Computed values

According to r2SCAN+U+rVV10 shifted to the HSE06 gap, CoRe2O8·4H2O in P-1 has a refractive index at 589 nm in a direction 35° from the b axis of 1.84, a refractive index at 589 nm at 51° to the c axis of 1.88 and a refractive index at 589 nm in another direction 51° from the c axis of 1.90.
At the r2SCAN shifted to the HSE06 gap level, SnBaSi3O9 in P-6c2 shows a n⊥c (λ = 589 nm) of 1.65 and a RI at 589 nm (along c) of 1.63. Experiment gives SnBaSi3O9 (P-6c2) a refractive index of 1.685 (pabstite, at 589 nm, in the basal plane) and a refractive index of 1.674 (pabstite, at 589 nm, along c).